DFT results

## BiScInSbTe6, sheet
DFT-HSE06 results
remark: doubtful: it includes the strain energy of another functional's geometry
energy of mixing from BiIn2SbTe6 and BiSc2SbTe6 as such sheets: 4.884 meV/atom